Within self-consistent phonons (a learned potential corrected by r²SCAN, on DFT's structure as the potential relaxed it when warm), Ca2BiF (P21/c) is found to have a vibrational contribution to the free energy at 300 K by SCPH with an interatomic potential corrected to the r2SCAN level of -28.6 meV atom⁻¹, a V(300 K) from SCPH with an ML potential corrected to r²SCAN of 26.78 Å3/atom and an anharmonicity score σ^A at 300 K from SCPH using an r2SCAN-corrected MLIP of 0.271.